Within r2SCAN, CdPbK2F6 in P2_1/c, monoclinic is found to have an average volume per atom of 17.8 Å^3/atom.